DFT results

According to r²SCAN, Ga1 Ge1 Mn4 [P-6m2, No. 187] has a cell volume V of 86.70 Å³, a number of formula units Z of 1 and a volume per atom of 14.45 Å³.
At the GGA-PBEsol level, Ag1 Cu4 In3 Pd2 Sn2 [Cm, No. 8] shows a unit cell volume (24 atoms) of 450.0 Å³.
At the PBE+D3(BJ)-ATM level, Pt1 S4 Zr1 [P2/m, No. 10] shows a unit cell volume (Z = 1) of 119.9 Å³.
According to r²SCAN, RhAcN [P42/mmc] has a volume of the conventional unit cell of 116.5 Å³ and a number of atoms in the cell of 6.
At the SevenNet-0 (machine-learned potential) level, NbS [P4/nmm] shows a unit cell volume of 65.61 Å³ and a number of formula units Z of 2.
According to r2SCAN+rVV10, Hg1 I1 Te1 [P21/c, No. 14] has a volume of the conventional unit cell (Z = 4) of 428.5 Å³ and a volume per atom of 35.71 Å³.
According to r2SCAN+rVV10, Br6 Li1 U1 [C2/c, No. 15] has a volume of the unit cell of 993.3 Å³ and a number of atoms in the cell of 32.
At the GGA-PBEsol level, Al1 As2 Ga2 N1 [P3m1, No. 156] shows a unit cell volume (Z = 2) of 224.7 Å³.
At the BEEF-vdW level, Pd1 Ti1 Zr1 [P4/nmm, No. 129] shows a cell volume V (Z = 2) of 110.1 Å³ and a volume per atom of 18.35 Å³.
According to rVV10, Zn8Te3Se5 [Cm] has a unit-cell volume of 825.6 Å³ and a number of formula units Z of 2.
According to GAM, Al2 Ga2 P1 Sb3 [Pmm2, No. 25] has a volume of the unit cell of 225.6 Å³ and a number of formula units Z of 1.
According to GGA-PBEsol, Ag2 Ge1 S3 Te1 Zn1 [Cm, No. 8] has a volume of the unit cell of 362.8 Å³, a number of atoms in the cell of 16 and a volume per atom of 22.67 Å³.
According to GGA-PBE, cubic BaZrO3 has a unit cell volume (Z = 1) of 75.74 Å³ and a volume per atom of 15.15 Å³.
According to LAK, rock-salt CeS has a cell volume of 205.2 Å³, a number of formula units Z of 4 and a volume per atom of 25.65 Å³.
According to r²SCAN, Ca1 O1 Se1 Zn1 [P63mc, No. 186] has a volume of the conventional unit cell of 149.5 Å³ and a number of formula units Z of 2.
According to r2SCAN+rVV10, Br2 Nb1 S2 [C2/m, No. 12] has a volume of the unit cell of 486.4 Å³ and a number of atoms in the cell of 20.